formula  symmetry  functional  result
2H-VTe2  P6_3/mmc  HSE06+D3(BJ)  volume of the conventional unit cell (6 atoms) 140.7 Å³; volume per atom 23.45 Å³
TaRu  P4/mmm  SCAN  volume of the conventional unit cell 30.95 Å³; number of formula units Z 1
L12 AuCu3  Pm-3m  PBE  volume of the conventional unit cell 54.02 Å³; number of formula units Z 1; volume per atom 13.50 Å³
Al2WV3C2  P3m1  r2SCAN+SOC  volume of the conventional unit cell (8 atoms) 97.53 Å³